DFT results

| formula | symmetry | method | result |
|---|---|---|---|
| Sr3Nb2O8 | R-3m, rhombohedral | HSE | conventional cell volume (hexagonal axes, 39 atoms) 615.4 Å³ |
| rutile HfO2 | P42/mnm | PET-MAD-S 1.6 (machine-learned potential) | unit cell volume (Z = 2) 75.15 Å³ |
| LiN3 | C2/m, monoclinic | GGA-PBEsol | unit cell volume 85.10 Å³; number of formula units Z 2 |
| fersmite (CaNb2O6) | - | HSEsol | cell volume V 440.3 Å³; number of atoms in the cell 36 |
| Ta2O5 | I4/mmm, tetragonal | MACE-MPA-0 (machine-learned potential) | unit-cell volume 265.5 Å³; number of atoms in the cell 14 |
| Sr3Ag2Sn2 | Pbcm, orthorhombic | r²SCAN | volume of the unit cell (Z = 4) 837.5 Å³ |
| ZrSi2-type HfSi2 | - | r²SCAN | volume of the conventional unit cell (12 atoms) 194.1 Å³ |
| PbSiGe2 | Pmm2, orthorhombic | PET-OMat-S (machine-learned potential) | unit cell volume 109.4 Å³; number of atoms in the cell 4; volume per atom 27.34 Å³ |